DFT-r2SCAN predicts that orthorhombic CrGeTi in Pnma, no. 62 has a modulus of rigidity (G) of 79.8 GPa, a modulus of elasticity in tension of 195 GPa, a ν of 0.22, a crystal density of 6.29 g/cm^3, a bulk modulus −V(∂P/∂V) of 114 GPa and a universal anisotropy index A^U of 0.67.